Simulation summary

Within r²SCAN, OsPS (space group P2_1/c) (remark: without LO-TO splitting) is found to have a highest zone-center phonon of 513 cm⁻¹.
Within r²SCAN, HfNiPtAl (space group F-43m) is found to have an interband ε2 (3 eV) of 12 and an interband ε2 (5 eV) of 12.
Within r²SCAN, Ga4AgPt3Ba2 (space group P-4m2) is found to have a permittivity at 633 nm (ε1) of -7.7 and a permittivity at 633 nm (ε2) of 16.
Within r²SCAN, FeMo4Ti5 (space group P4/mmm) is found to have a density of states within about 0.2 eV of the Fermi level of 1.302 states/eV per atom.